Calculated properties

compound  symmetry  method  result
Ba<sub>2</sub>CaSe<sub>3</sub>  Fddd  r²SCAN+rVV10  unit cell volume 3122 Å³; number of atoms in the cell 96
Li3NiS8  R-3  r2SCAN  conventional cell volume (hexagonal axes) 600.1 Å³; number of formula units Z 3
GeV<sub>2</sub>C<sub>2</sub>Sn  P3m1  LDA  conventional cell volume (6 atoms) 87.74 Å³
Au2In  I4/mmm  LDA  conventional cell volume 108.9 Å³; number of atoms in the cell 6; volume per atom 18.14 Å³
LaBi(BO<sub>3</sub>)<sub>2</sub>  P2<sub>1</sub>/m  PBE  cell volume V 249.4 Å³; number of formula units Z 2
CsK<sub>2</sub>RbI<sub>2</sub>Br<sub>2</sub>  I-4m2  PBE  cell volume V (16 atoms) 766.0 Å³
Rb<sub>2</sub>PbZn<sub>2</sub>S<sub>4</sub>  C2/m  PBEsol  unit cell volume (18 atoms) 457.2 Å³
SnSi<sub>4</sub>C<sub>5</sub>  I-4m2  PET-OMat-S (machine-learned potential)  cell volume V 230.3 Å³; number of atoms in the cell 20
orthorhombic perovskite bismuth indate  Pna2<sub>1</sub>  PBEsol  volume of the conventional unit cell (Z = 4) 279.7 Å³
LiIr  P-6m2  PBEsol  unit cell volume 26.29 Å³; number of atoms in the cell 2; volume per atom 13.14 Å³
Sc2RuGa2  C2/m  r2SCAN  unit-cell volume (20 atoms) 361.6 Å³
ZrCuIn  P6<sub>3</sub>mc  r2SCAN  unit cell volume (Z = 2) 114.1 Å³